Crystal & Symmetry & Theory & Resistivity times mean free path along worst axis [×10⁻¹⁶ Ω m²] \\
\hline
ScTi2Pd2In3 & Amm2 & r2SCAN & 29.1 \\